- YRh3P [I4mm, tetragonal]: LDA volume of the unit cell (Z = 2) 157.4 Å³
- RaTe2 [C2/c]: AM05 volume of the unit cell 513.3 Å³, number of atoms in the cell 12
- Cd4MgZn3S2Te6 [Cm, monoclinic]: PET-OMat-S (machine-learned potential) volume of the unit cell (32 atoms) 986.2 Å³
- NiPtPd8Bi2 [C2/m, monoclinic]: PBEsol volume of the unit cell 377.2 Å³, number of formula units Z 2, volume per atom 15.72 Å³
- BiMnO(AsO4) [P-1, triclinic]: r²SCAN+U volume of the unit cell (16 atoms) 222.6 Å³, volume per atom 13.91 Å³
- WVN2 [P3m1, trigonal]: PET-OMat-S (machine-learned potential) volume of the unit cell (Z = 2) 76.15 Å³
- calcium peroxide [Pa-3, cubic]: LDA volume of the unit cell 150.0 Å³, number of atoms in the cell 12
- scandium niobate [P-4m2, tetragonal]: r2SCAN volume of the unit cell (Z = 1) 63.55 Å³
- LiVOsSn [F-43m]: SOGGA volume of the unit cell (Z = 4) 231.0 Å³
- CoNi4 [Immm]: PBEsol volume of the unit cell (Z = 2) 103.9 Å³
- CaMgSn [Pnma]: r2SCAN volume of the unit cell 323.2 Å³, number of formula units Z 4, volume per atom 26.93 Å³
- Mg3Ru2 [P4132]: r2SCAN volume of the unit cell (Z = 4) 330.0 Å³
- Cu2AgIn4 [R-3m, rhombohedral]: r2SCAN volume of the unit cell (hexagonal axes, 21 atoms) 435.4 Å³
- Ga3Al3As5P [P3m1, trigonal]: PET-OMat-S (machine-learned potential) volume of the unit cell 278.1 Å³, number of atoms in the cell 12
- WPt [Pmma]: TM volume of the unit cell (4 atoms) 60.61 Å³, volume per atom 15.15 Å³
- Mn2BeB7 [Pm, monoclinic]: r2SCAN volume of the unit cell 73.70 Å³, number of formula units Z 1